Simulation summary

hybrid DFT (HSE06) gives ruthenium-site platinum (next to 6 Ru and 8 Ti) in ScTi$_{2}$Ru$_{3}$ (space group #123) (1 in every 12 substituted) a density of states within about 0.4 eV of the Fermi energy of 0.196 states/eV per atom.
hybrid DFT (HSE06) predicts that Co$_{6}$In$_{5}$Al (space group #65) has a density of states within about 0.4 eV of the Fermi energy of 0.261 states/eV per atom, a spin polarization near E$_{F}$ of -24.45 % and a highest spin moment of any atom of 1.526 μB.
DFT (LDA) predicts that Zn$_{2}$PtO$_{4}$ (space group #74) (Imma site ordering, fraction of unlike pairs = 62%) has a density of states within about 0.4 eV of the Fermi energy of 0.489 states/eV per atom and a total energy with respect to the Cmmm-ordered phase of 336.4 meV atom⁻¹.
DFT-PBEsol predicts that aluminum-site cobalt (11-fold site) in epsilon-Fe$_{5}$Al$_{8}$ (1 in every 16 substituted) has a density of states within about 0.4 eV of the Fermi energy of 0.618 states/eV per atom, a spin polarization near E$_{F}$ of -39.61 %, a M$_{tot}$ per cell of 16.28 μB and a highest spin moment of any atom of 2.173 μB.